Computed values

Calculations on holes in barium azide (Ba(N3)2) (No. 11) with HSE06 + SOC yield a maximum S²σ/τ at 300 K of 6.1 ×10¹⁰ W/(m K² s), a maximum S²σ/τ at 600 K of 12 ×10¹⁰ W/(m K² s) and a maximum S²σ/τ at 900 K of 13 ×10¹⁰ W/(m K² s).

With r2SCAN + SOC, we obtain for mobile electrons in bismuth oxytelluride (Bi2O2Te) (No. 139) (remark: The undoped crystal's own electrons and holes change the coefficient by 10 μV/K or more up to 10¹⁹ per cm³ at 300 K, up to 10²⁰ at 600 K and up to 10²⁰ at 900 K, and the second set's often at heavier doping and lower temperature too. Those values, of which some even have their sign reversed, hang on the overlap, and on giving electrons and holes the same relaxation time. r2SCAN can close a real gap. HSE06 gives these bands a gap of 0.05 eV) a maximum S²σ/τ at 300 K of 5.9 ×10¹⁰ W/(m K² s), a maximum S²σ/τ at 600 K of 17 ×10¹⁰ W/(m K² s) and a maximum S²σ/τ at 900 K of 31 ×10¹⁰ W/(m K² s).

Calculations on mobile electrons in calcium carbonate (CaCO3) (No. 150) with r2SCAN + SOC yield a max. power factor/τ (Seebeck magnitude ≥ 100 μV/K, T = 300 K) of 7.2 ×10¹⁰ W/(m K² s).

With HSE06 + SOC, we obtain for mobile electrons in PdGeS3 (No. 12) a maximum S²σ/τ at 300 K of 8.7 ×10¹⁰ W/(m K² s), a maximum S²σ/τ at 600 K of 29 ×10¹⁰ W/(m K² s) and a maximum S²σ/τ at 900 K of 50 ×10¹⁰ W/(m K² s).